Computed values

At the HSE06 with spin-orbit coupling where it matters, at 300 K level, Zn2SnO4 (space group P4122) (carriers: holes) shows a density-of-states mass of the holes in HSE06 of 15.88 mₑ.